DFT results

r2SCAN gives Fe5Co3 (Im-3m) a gain of a spin spiral over the lowest collinear order of 0.0 meV per magnetic atom, a share of a twist's cost that competing couplings take away of 10 %, an angle from collinear of the spiral's nearest spins that turn of 0.00 ° and a twist of the spin spiral of 0 ° per nm.
r2SCAN gives NiTi2S4 (C2/m) a gain of a spin spiral over the lowest collinear order of 0.0 meV per magnetic atom, an angle from collinear of the spiral's nearest spins that turn of 0.00 ° and a twist of the spin spiral of 0 ° per nm.
r2SCAN predicts that KGd4H3Br8 (P21/m) has a gain of a spin spiral over the lowest collinear order of 1.4 meV per magnetic atom and an angle from collinear of the spiral's nearest spins that turn of 64 °.